With r2SCAN, we obtain for rutile-type silicon dioxide a relative total energy (Pa-3 phase taken as zero) of -400.5 meV/atom.